{"formula": "C15b Ni4MgNd(311) surface", "xc": "DFT-r2SCAN", "γ_surf [J/m²]": 1.63}
{"formula": "Au3Ag4", "sg": "C2/m", "xc": "DFT-r2SCAN", "plasma frequency [eV]": 7.44, "RMS Fermi velocity [×10⁵ m/s]": 12.3, "interconnect figure of merit ρλ [×10⁻¹⁶ Ω m²]": 11.4, "plasma frequency along the direction where it is lowest [eV]": 6.88, "maximum Drude plasma frequency [eV]": 7.95, "ρ0λ along the best axis [×10⁻¹⁶ Ω m²]": 9.78}
{"formula": "a-ZrO2 with a crystalline Os3W metal gate, interfacial oxygen 2 nm⁻²", "xc": "DFT-r2SCAN", "remark": "a learned potential made the glass", "separated-electrode WF [eV]": 5.336, "unrelaxed interfacial separation energy per unit area [J/m²]": 2.278}
{"formula": "MoTa12O33", "sg": "C2", "xc": "DFT-HSE06", "high-frequency dielectric constant ε∞": 4.22, "refractive index": 2.06, "n_max − n_min": 0.052, "optical reflectivity at photon energies below Eg": 0.119, "electronic dipole polarizability [Å³ per formula unit]": 78.5}
{"formula": "Mo3AlSr6O14", "sg": "C2", "xc": "r2SCAN+U", "stiffness coefficient c46 [GPa]": -4.9}
{"formula": "RbPO2F2", "sg": "Pnma", "case": "holes", "xc": "r2SCAN + SOC", "remark": "The holes are so heavy that they may hop rather than move in bands, which the calculation assumes", "thermoelectric power at 900 K and a carrier density of 1e+18 cm⁻³ [μV K⁻¹]": 829, "thermoelectric power at 900 K and a carrier density of 1e+19 cm⁻³ [μV K⁻¹]": 630, "thermoelectric power at 900 K and a carrier density of 1e+20 cm⁻³ [μV K⁻¹]": 432, "thermoelectric power at 900 K and a carrier density of 1e+21 cm⁻³ [μV K⁻¹]": 230}
{"formula": "Pt2Cu3Al5", "sg": "P4/mmm", "xc": "EAM (force field)", "remark": "doubtful: it relaxed to a cell whose proportions differ from the given one's by over 8%", "average volume per atom [Å³ per atom]": 14.7}
{"formula": "CaB2O3F2", "sg": "P31m", "xc": "WC", "calculated band gap Eg [eV]": 6.85}
{"formula": "PtRh4V5", "sg": "P4/mmm", "xc": "DFT-r2SCAN", "Fermi-level density of states g(EF) in the presence of SOC [per eV per atom]": 0.91, "E_coh with spin-orbit coupling [eV atom⁻¹]": 5.38}
{"formula": "BiSbTe3", "sg": "R3m", "xc": "r2SCAN + SOC", "remark": "The undoped crystal's own electrons and holes change the coefficient by 10 μV/K or more up to 10¹⁹ per cm³ at 300 K, up to 10²⁰ at 600 K and up to 10²⁰ at 900 K, and the second set's often at heavier doping and lower temperature too. Those values hang on the gap, and on giving electrons and holes the same relaxation time. r2SCAN usually makes a gap too narrow. HSE06 gives these bands a gap of 0.06 eV", "intrinsic σ/τ at 300 K [×10¹⁸ per Ω m s]": 0.93, "intrinsic σ/τ at 600 K [×10¹⁸ per Ω m s]": 4.0, "intrinsic σ/τ at 900 K [×10¹⁸ per Ω m s]": 8.3}
{"formula": "RhLaF6", "sg": "R-3", "xc": "DFT-r2SCAN", "mn* parallel to the (001) plane [m_0]": 3.1, "electron effective mass along the c axis [m_0]": 2.4}
{"formula": "TiBa2S4", "sg": "P21/m", "case": "mobile electrons", "xc": "r2SCAN + SOC", "thermoelectric power at 900 K and a carrier density of 1e+18 cm⁻³ [μV K⁻¹]": -744, "thermoelectric power at 900 K and a carrier density of 1e+19 cm⁻³ [μV K⁻¹]": -546, "thermoelectric power at 900 K and a carrier density of 1e+20 cm⁻³ [μV K⁻¹]": -348, "thermoelectric power at 900 K and a carrier density of 1e+21 cm⁻³ [μV K⁻¹]": -161}
{"formula": "Na2V3O5(PO4)2", "sg": "Pccn", "xc": "r2SCAN+U", "depth of the other spin channel's band edge below the valence band maximum [eV]": 1.56, "energy of the other spin channel's band edge above the conduction band minimum [eV]": 0.28}
{"formula": "strontium hafnate", "sg": "Cmcm", "xc": "r2SCAN + SOC", "spin splitting of the valence band [meV]": 0.00, "valence-band spin-splitting strength αv [eV Å]": 0.00, "ΔSO (conduction band) [eV]": 0.26, "spin-orbit-induced spin splitting in the conduction band [meV]": 0.00, "SOC-induced spin-splitting parameter α (conduction band) [eV Å]": 0.00}
{"formula": "AgCoF3", "sg": "R-3c", "xc": "r2SCAN+U shifted to the HSE06 gap", "absorption threshold for vertical transitions at α = 1 μm⁻¹ [eV]": 4.07, "calculated onset–gap separation (E_onset − E_gap) [eV]": 1.04, "absorption threshold for vertical transitions at α = 10 μm⁻¹ [eV]": 5.49, "589 nm absorption coefficient due to k-conserving transitions [per μm]": 0.00, "photovoltaic efficiency limit of a 0.5 μm film from direct optical transitions [%]": 0.2}
{"formula": "ZnO (10-10)–RhTe2 interface", "xc": "r2SCAN with HSE06 band edges", "remark": "this method failed its lab check", "n-type Schottky barrier height [eV]": 0.72, "p-type Schottky barrier height [eV]": 1.78}
{"formula": "Sc4MgPbRb6S12", "sg": "P-1", "xc": "DFT-HSE06", "ρ_calc [g/cm³]": 3.66, "energy above the convex hull of competing phases [meV atom⁻¹]": 54}
{"formula": "CuSe3Br", "sg": "Pmna", "xc": "DFT-r2SCAN", "EFG Vzz (Cu) [×10²¹ V/m²]": -1.97, "EFG asymmetry parameter η at the Cu site": 0.01, "magnitude of CQ(Cu) [MHz]": 10.5, "highest NQR transition frequency for Cu [MHz]": 5.24, "EFG Vzz (Br) [×10²¹ V/m²]": 20.0, "EFG asymmetry parameter η at the Br site": 0.07}
{"formula": "ZrNp3Rb2O12", "sg": "R-3m", "xc": "DFT-r2SCAN", "conduction-band effective mass [m_0]": 3.20}
{"formula": "(Lu0.75Bi0.25)2Ru2O7", "sg": "Fd-3m", "case": "chemically disordered alloy", "xc": "DFT-r2SCAN", "enthalpy of mixing [meV atom⁻¹]": 1.7, "mixing enthalpy interaction parameter [eV per shared site]": 0.049, "net magnetic spin moment μ_spin [μB per atom]": 0.00, "ρ_calc [g/cm³]": 8.72, "volume expansion relative to Vegard's rule [%]": 0.1}
{"formula": "In (101)/Ta2O5 (100)", "xc": "r2SCAN+rVV10", "remark": "this method failed a lab check: a work of adhesion's change between two substrates", "work of separation [J/m²]": 0.51, "adhesion work (no more than twice the surface energy of the metal) [J/m²]": 0.51, "Young–Dupré contact angle [deg]": 90}
{"formula": "Im-3m V(110) on P3121 GeO2(10-11)", "xc": "r2SCAN+rVV10", "shortest interfacial contact distance [Å]": 2.01, "interface dipole potential step ΔV [eV]": 0.92}
{"formula": "Rb3Y3US8", "sg": "R-3m", "xc": "r2SCAN+rVV10", "heat of formation [eV atom⁻¹]": -2.10}
{"formula": "AuCu4", "sg": "I4/m", "xc": "DFT-r2SCAN", "heat of formation [eV atom⁻¹]": -0.02}
{"formula": "dicobalt boride", "sg": "I4/mcm", "xc": "DFT-r2SCAN", "rms displacement of Co along c at 298 K [Å]": 0.057, "rms vibrational amplitude of cobalt in a direction perpendicular to c at 298 K [Å]": 0.059, "rms displacement of B along c at 298 K [Å]": 0.091, "rms vibrational amplitude of boron in a direction perpendicular to c at 298 K [Å]": 0.068}
{"formula": "ordered Sn0.25Si0.75", "sg": "P-4m2", "case": "at 2 GPa", "xc": "SG4", "calculated band gap Eg [eV]": 0.00}
{"formula": "Pu2NaF8", "sg": "P-1", "xc": "DFT-r2SCAN", "average volume per atom [Å³ per atom]": 13.8}
{"formula": "CrK3Br6", "sg": "P21/c", "xc": "r2SCAN+U+rVV10", "energy above the convex hull [meV atom⁻¹]": 12, "ρ_calc [g/cm³]": 3.41}
{"formula": "Mn10B4GaGe", "sg": "I422", "xc": "PET-OMat-S (machine-learned potential)", "heat of formation [eV atom⁻¹]": -0.31}
{"formula": "YNi2Si2", "sg": "I4/mmm", "xc": "DFT-r2SCAN", "ratio of absorption cross-section to particle volume for a small sphere suspended in water at wavelengths of 400 to 700 nm [μm²/μm³]": 22, "ratio of absorption cross-section to particle volume for a small sphere suspended in water at wavelengths of 700 to 1350 nm [μm²/μm³]": 7.2}
{"formula": "ZrIrBi", "sg": "F-43m", "case": "on the lattice of ZrIrSb", "xc": "r2SCAN+D3(BJ)+SOC", "calculated band gap Eg [eV]": 0.97}
{"formula": "low-temperature Ir2LaSi2(001) surface", "xc": "DFT-r2SCAN", "work function Φ [eV]": 2.28}